[r2SCAN+rVV10] ScHf5CuTe2 [Amm2]: magnetic moment = 0.00 μB per formula unit
[r2SCAN] α-magnesium bismuthide: net moment = 0.00 μB/formula unit
[r2SCAN+rVV10] MnFeO3(OH) [Pm]: magnetic moment = 2.00 μB/formula unit
[r2SCAN] double perovskite Ba2CaMoO6: total magnetic moment = 0.00 μB per formula unit